Computed values

Calculations on CaCu5-type LaCo5 in P6/mmm, hexagonal with the learned potential PET-OMATPES yield a MLIP energy of the lowest competing structure found relative to the crystal (both relaxed with the same MLIP) of -14 meV/atom.